{"compound": "Cs2KLa3Te5Se", "space_group": "P1", "method": "HISS+SOC", "calculated band gap [eV]": 2.28}
{"compound": "CoPt₂", "space_group": "I4/mmm", "method": "DFT-r2SCAN", "real part ε1 of the complex permittivity for 633 nm light": -17, "ε″(633 nm)": 25}